compound, symmetry, method, volume of the conventional unit cell [Å³], number of formula units Z
VCu3, Pm-3m, HSE06 hybrid DFT, 53.16, 1